Calculations on monoclinic CsSc8Si2Te8 (space group P2/m) with r²SCAN+rVV10 yield a magnetic moment of 0.00 μB/formula unit.

Calculations on cubic Co3Ir (space group Pm-3m) with r²SCAN+rVV10 yield a magnetic moment of 6.88 μB/formula unit.

Calculations on cubic Ge7Ni16Ti6 (space group Fm-3m) with r²SCAN yield a magnetic moment of 0.00 μB/formula unit.

With PBEsol, we obtain for FeIrSb5Te (space group C2/m) a magnetic moment of 0.00 μB/formula unit.

With r²SCAN, we obtain for Mo2AuN (space group R-3m) a magnetic moment of 0.00 μB/formula unit.

With LAK, we obtain for cubic AlCoCu (space group F-43m) (remark: another spin order may be lower) a magnetic moment of 1.66 μB/formula unit.

With r²SCAN, we obtain for ThC3 (space group R-3m) a magnetic moment of 0.00 μB/formula unit.

Calculations on monoclinic F7Tl4W (space group C2/m) with r²SCAN+U yield a magnetic moment of 0.00 μB/formula unit.

With r²SCAN+U, we obtain for monoclinic Co3O5Zr (space group Cm) a magnetic moment of 0.00 μB/formula unit.

Calculations on rhombohedral zirconium diiodide (space group R3m) with r²SCAN+rVV10 yield a magnetic moment of 0.00 μB/formula unit.

Calculations on Fe2Zn3 (space group I4/mmm) with r²SCAN yield a magnetic moment of 5.2 μB/formula unit.

Calculations on orthorhombic Re5V3 (space group Cmmm) with PBE yield a magnetic moment of 0.00 μB/formula unit.